{"formula": "TmMoO4Cl", "sg": "C2/m, monoclinic", "xc": "DFT (r2SCAN)", "remark": "4f moments left out", "total spin moment per formula unit [μB]": 0.00}
{"formula": "TeSeO4", "sg": "P2_1, monoclinic", "xc": "r²SCAN+rVV10", "net magnetic moment per f.u. [μB]": 0.00}
{"formula": "Li2CoRh2O6", "sg": "C2/m, monoclinic", "xc": "r²SCAN+U", "total magnetic moment [μB/formula unit]": 0.00}
{"formula": "MnAl2O4 spinel", "sg": "Fd-3m", "xc": "DFT (r2SCAN)", "magnetic moment [μB/formula unit]": 0.00}
{"formula": "YRu2Si2", "sg": "I4/mmm, tetragonal", "xc": "DFT (r2SCAN)", "net moment per formula unit [μB]": 0.00}
{"formula": "K2AgBS3", "sg": "C2/c, monoclinic", "xc": "r²SCAN+rVV10", "magnetic moment [μB/formula unit]": 0.00}
{"formula": "Tl3Sb2O4F", "sg": "Cm, monoclinic", "xc": "vdW-DF-cx", "total spin moment [μB per formula unit]": 0.00}
{"formula": "CoSbO4", "sg": "I41md", "xc": "hybrid DFT (HSE06)", "magnetic moment per formula unit [μB]": 0.00}